- Cr-Pd-Au compound CrPdAu6 in C2/m: SevenNet-l3i5 (machine-learned potential) volume of the conventional unit cell 277.1 Å³, number of atoms in the cell 16, volume per atom 17.32 Å³
- magnesium zinc cadmium telluride (Mg4Zn3CdTe8) in R3m: PET-OMat-S (machine-learned potential) volume of the conventional unit cell (hexagonal axes, 48 atoms) 1578 Å³, volume per atom 32.87 Å³
- barium nickel selenide (BaNiSe3) in P63/mmc: PBEsol volume of the conventional unit cell (Z = 2) 229.4 Å³
- Ti2ZrVSi4 in Pmmm: PET-OMAD-S (machine-learned potential) volume of the conventional unit cell (8 atoms) 116.7 Å³
- In7GaTe3Se5 in P3m1: MACE-MPA-0+D3(BJ) (machine-learned potential) volume of the conventional unit cell 501.8 Å³, number of atoms in the cell 16, volume per atom 31.36 Å³
- V2B2C in R-3m: r2SCAN volume of the conventional unit cell (hexagonal axes, Z = 3) 124.7 Å³
- Mg2Hf(CN2)N2 in P-3m1: r2SCAN volume of the conventional unit cell (8 atoms) 87.36 Å³
- Cd2SnPbPAs3 in P1: PET-OMat-S (machine-learned potential) volume of the conventional unit cell (8 atoms) 236.0 Å³